DFT results

## AmO<sub>6</sub>Ra<sub>2</sub>Sb (space group #166)
r2SCAN shifted to the HSE06 gap results
direct-transition absorption coefficient α(589 nm): 0.00 per μm
ideal solar cell efficiency for a 0.5 μm thick absorber with direct absorption only: 7.7 %

## CdSe (space group Pm-3n)
r2SCAN+rVV10 shifted to the HSE06 gap results
direct-transition absorption coefficient α(589 nm): 5.2 per μm
ideal solar cell efficiency for a 0.5 μm thick absorber with direct absorption only: 28.4 %

## half-Heusler HoNiSb
r2SCAN shifted to the HSE06 gap results
direct-transition absorption coefficient α(589 nm): 46 per μm
ideal solar cell efficiency for a 0.5 μm thick absorber with direct absorption only: 4.2 %

## Cl<sub>6</sub>KP (space group #216)
r2SCAN+rVV10 shifted to the HSE06 gap results
direct-transition absorption coefficient α(589 nm): 0.00 per μm
ideal solar cell efficiency for a 0.5 μm thick absorber with direct absorption only: 1.2 %

## CaNaSnTl (space group #216)
r2SCAN shifted to the HSE06 gap results
remark: The value of refractive_index_at_long_wavelengths lies beyond what a crystal can have, so it's doubtful
direct-transition absorption coefficient α(589 nm): 94 per μm
ideal solar cell efficiency for a 0.5 μm thick absorber with direct absorption only: 7.4 %

## Ca<sub>2</sub>HN (space group #227)
r2SCAN shifted to the HSE06 gap results
direct-transition absorption coefficient α(589 nm): 0.00 per μm
ideal solar cell efficiency for a 0.5 μm thick absorber with direct absorption only: 4.7 %